## ZnInAlS₄ (space group No. 82), T = 300 K
r2SCAN results
lattice contribution to the thermal conductivity along a within one grain of size 100 nm: 4.0 W m⁻¹ K⁻¹
grain-interior phonon thermal conductivity parallel to b at 100 nm grain size: 4.0 W m⁻¹ K⁻¹
intragranular κ_lat along the c axis (grain size 100 nm): 4.5 W m⁻¹ K⁻¹

## K₂Ti(IO₃)₆ (space group No. 148), T = 300 K
r2SCAN results
lattice contribution to the thermal conductivity along a within one grain of size 100 nm: 1.2 W m⁻¹ K⁻¹
grain-interior phonon thermal conductivity parallel to b at 100 nm grain size: 1.2 W m⁻¹ K⁻¹
intragranular κ_lat along the c axis (grain size 100 nm): 1.1 W m⁻¹ K⁻¹